Simulation summary

ordered Mg0.5Zn0.5Se (space group P-4m2), +1.5% shear strain between [100] and [001] | GW (G0W0 from HSE06) | calculated E_gap: 3.55 eV
TbBi2O4Br (space group P4/mmm), bismuth vacancy, in the growth that favours it most | r²SCAN with HSE06 band edges (remark: further charges may be stable) | formation energy (charge +3, Fermi level at VBM): 2.98 eV | formation energy (charge +2, Fermi level at VBM): 2.84 eV | formation energy (charge +1, Fermi level at VBM): 3.42 eV | formation energy (charge 0, Fermi level at VBM): 4.34 eV | formation energy (charge -1, Fermi level at VBM): 5.60 eV | formation energy (charge -3, Fermi level at VBM): 7.00 eV